With r2SCAN meta-GGA, we obtain for lithium tungstate in I4_1/amd, No. 141 a mean free path above which phonons carry half of the heat at 300 K (Boltzmann transport, r²SCAN) of 45.1 nm and a relative weight of four-phonon processes in the scattering of heat-conducting phonons at 300 K (r2SCAN Boltzmann transport) of 6 %. With r2SCAN meta-GGA, we obtain for lithium uranate in Pbam, No. 55 (temperature: 300) a mean free path above which phonons carry half of the heat at 300 K (Boltzmann transport, r²SCAN) of 29.0 nm. With r2SCAN+rVV10, we obtain for CsAgZnS2 in Cmme, No. 67 a mean free path above which phonons carry half of the heat at 300 K (Boltzmann transport, r²SCAN) of 6.6 nm, a lattice contribution to the thermal conductivity at 300 K (directional average, single isotope per element, r2SCAN + BTE) of 1.34 W m⁻¹ K⁻¹, a relative weight of four-phonon processes in the scattering of heat-conducting phonons at 300 K (r2SCAN Boltzmann transport) of 19 % and a max. principal κL (300 K, BTE, r2SCAN) of 1.99 W m⁻¹ K⁻¹. Calculations on Li10Zn4O9 in P4_2/nmc, No. 137 with r2SCAN meta-GGA yield a mean free path above which phonons carry half of the heat at 300 K (Boltzmann transport, r²SCAN) of 39.7 nm and a relative weight of four-phonon processes in the scattering of heat-conducting phonons at 300 K (r2SCAN Boltzmann transport) of 5 %.